Simulation summary

cubic PrTl3 [No. 221] | r2SCAN | electric field gradient V_zz at Pr: 0.00 ×10²¹ V/m² | electric field gradient V_zz at Tl: 28.7 ×10²¹ V/m² | thallium electric field gradient (EFG) asymmetry parameter: 0.00
tetragonal Zr2CoRh [No. 123] | r2SCAN | lowest zone-centre optic mode frequency (negative when imaginary): 107.5 cm-1
orthorhombic La2Pd3Cd [No. 62] | r2SCAN | heat of formation: -0.78 eV per atom
rhombohedral V2GeO [No. 160] | MACE-MPA-0 (machine-learned potential) (remark: doubtful: it relaxed to a cell whose proportions differ from the given one's by over 8%) | C44: 42.97 GPa | Poisson's ratio (Hill): 0.342 | longitudinal sound velocity v_l (polycrystalline): 5.827 km s⁻¹ | aggregate shear-wave velocity V_S: 2.853 km s⁻¹ | θ_D^el: 397.6 K
trigonal ZnPdTeO6 [No. 163], conduction-band electrons | r2SCAN + SOC | Seebeck coefficient α for a doping density of 1e+18/cm³ at 600 K: -761 μV/K | Seebeck coefficient α for a doping density of 1e+19/cm³ at 600 K: -563 μV/K | Seebeck coefficient α for a doping density of 1e+20/cm³ at 600 K: -365 μV/K | Seebeck coefficient α for a doping density of 1e+21/cm³ at 600 K: -174 μV/K
monoclinic TeSeO [No. 11] | r2SCAN + SOC | undoped conductivity σ divided by scattering time τ at 900 K: 0.0017 ×10¹⁸ per Ω m s
orthorhombic germanium diarsenide [No. 55], conduction-band electrons | HSE06 + SOC | highest power factor normalised by the relaxation time at 300 K: 12 ×10¹⁰ W/(m K² s) | highest power factor normalised by the relaxation time at 600 K: 39 ×10¹⁰ W/(m K² s) | highest power factor normalised by the relaxation time at 900 K: 68 ×10¹⁰ W/(m K² s)
orthorhombic PdSiS [No. 29] | HSE06 | calculated direct gap E_g,dir: 1.267 eV
ZnSnSb2 [I-42d] | TPSSh | calculated largest gap near E_F: 0.479 eV | calculated E_gap (HOMO-LUMO): 0.479 eV; vs experiment: band gap = 0.4 eV (chalcopyrite, 298 K)
orthorhombic Pd7PbSb2 [No. 69] | PET-OMat-S (machine-learned potential) | modulus of rigidity (Hill average): 29.65 GPa | VRH-averaged elastic modulus E: 82.08 GPa | Poisson's ratio (Hill): 0.384 | longitudinal sound velocity v_l (polycrystalline): 3.860 km s⁻¹ | aggregate shear-wave velocity V_S: 1.675 km s⁻¹ | θ_D^el: 211.9 K
monoclinic Ca2Co2Ge2N [No. 12] | r2SCAN | 2p orbital population per N atom (occupied states): 4.4 | nitrogen 2p band centre (filled states only, Fermi level at zero): -4.76 eV
a-GeSiTeSe (atomic ratio Ge:Si:Te:Se = 25:8:14:53) | r2SCAN+rVV10 (remark: a learned potential made the glass) | constant-volume specific heat (harmonic approximation, 100 K): 0.207 J/g·K | constant-volume specific heat (harmonic approximation, 150 K): 0.248 J/g·K | constant-volume specific heat (harmonic approximation, 200 K): 0.270 J/g·K | constant-volume specific heat (harmonic approximation, 250 K): 0.283 J/g·K | constant-volume specific heat (harmonic approximation, 300 K): 0.291 J/g·K | constant-volume specific heat (harmonic approximation, 400 K): 0.299 J/g·K